Calculated properties

We ran r2SCAN on tetragonal TbAu2Si2 (space group I4/mmm, No. 139) and found that its C11 is 193 GPa, its C12 is 69.2 GPa, its C13 is 110 GPa, its C33 is 205 GPa, its C44 is 67.0 GPa and its C66 is 30.9 GPa.

We ran r²SCAN+rVV10 on triclinic C14H11GdN2O11 (space group P-1, No. 2) and found that its C44 is 12.6 GPa, its C55 is 10.7 GPa, its C66 is 20.7 GPa, its C14 is 3.4 GPa, its C15 is -7.7 GPa and its C16 is -6.5 GPa.

We ran r²SCAN+U on Ba3CoMn2O9 (space group C2/m) and found that its C44 is 48.1 GPa, its C55 is 49.8 GPa, its C66 is 72.3 GPa, its C15 is -2.9 GPa, its C25 is 2.1 GPa and its C35 is 2.7 GPa.

We ran r2SCAN on tetragonal Ca2MnNi4Ge3 (space group P-4m2, No. 115) and found that its C11 is 156 GPa, its C12 is 60.8 GPa, its C13 is 89.5 GPa, its C33 is 147 GPa, its C44 is 50.8 GPa and its C66 is 34.3 GPa.

When tetragonal Y4PdIn3 (space group P4/mmm, No. 123) is calculated with r2SCAN, the C11 is 94.6 GPa, the C12 is 49.5 GPa, the C13 is 60.1 GPa, the C33 is 84.3 GPa, the C44 is 41.8 GPa and the C66 is 40.0 GPa.

We ran r2SCAN on Pd6GeSb (space group P4/mmm) and found that its C11 is 219 GPa, its C12 is 139 GPa, its C13 is 140 GPa, its C33 is 223 GPa, its C44 is 59.6 GPa and its C66 is 56.9 GPa.

We ran r2SCAN on tetragonal SrNiPdGe2 (space group I-4m2, No. 119) and found that its C11 is 151 GPa, its C12 is 40.2 GPa, its C13 is 59.1 GPa, its C33 is 106 GPa, its C44 is 42.2 GPa and its C66 is 26.6 GPa.

We ran r2SCAN on orthorhombic LaRu2GeN (space group Cmcm, No. 63) and found that its C11 is 220 GPa, its C12 is 129 GPa, its C13 is 128 GPa, its C22 is 314 GPa, its C23 is 128 GPa and its C33 is 259 GPa.

We ran r2SCAN on triclinic Nb3MoMn8 (space group P1, No. 1) and found that its C11 is 246 GPa, its C12 is 45.9 GPa, its C13 is 61.0 GPa, its C22 is 246 GPa, its C23 is 48.8 GPa and its C33 is 254 GPa.

When monoclinic ZrPt2Zn2 (space group P21/m, No. 11) is calculated with r2SCAN, the C11 is 254 GPa, the C12 is 137 GPa, the C13 is 136 GPa, the C22 is 248 GPa, the C23 is 111 GPa and the C33 is 263 GPa.

When tetragonal Ba2MnSe2F2 (space group P-4m2, No. 115) is calculated with r²SCAN and HSE06, the C11 is 94.8 GPa, the C12 is 25.2 GPa, the C13 is 39.1 GPa, the C33 is 60.5 GPa, the C44 is 33.4 GPa and the C66 is 21.1 GPa.

We ran r²SCAN+rVV10 on monoclinic La3AsTe2 (space group C2/m, No. 12) and found that its C46 is 23.8 GPa.